- Y2IrIn (P4/mmm): HSE06 (remark: doubtful) average electron speed at the Fermi level 3.854 10⁵ m/s
- Sr₂AgCu (No. 160): rSCAN (remark: doubtful) average electron speed at the Fermi level 4.830 10⁵ m/s
- AsP (No. 10): rVV10 (remark: doubtful) average electron speed at the Fermi level 4.715 10⁵ m/s
- BaAgSn (No. 187): r²SCAN average electron speed at the Fermi level 5.073 10⁵ m/s
- LiCu3 (Pmm2): AM05 (remark: doubtful) average electron speed at the Fermi level 7.957 10⁵ m/s
- WRu₃ (No. 123): HSE06 (remark: doubtful) average electron speed at the Fermi level 6.115 10⁵ m/s
- 1T-CoTe₂: r²SCAN (remark: doubtful) average electron speed at the Fermi level 5.925 10⁵ m/s
- Pd₃Zn (No. 47), at the lattice parameters of Rh₃Zn: vdW-DF-cx average electron speed at the Fermi level 3.613 10⁵ m/s
- 1T-PdSe₂ (No. 164), 5 GPa: PBEsol (remark: doubtful) average electron speed at the Fermi level 5.982 10⁵ m/s
- Mg₂In (No. 139): PBEsol average electron speed at the Fermi level 11.39 10⁵ m/s, G_Hill 15.43 GPa, Young's modulus E in the Hill approximation 41.24 GPa, c11 57.14 GPa, c12 32.34 GPa, c13 33.64 GPa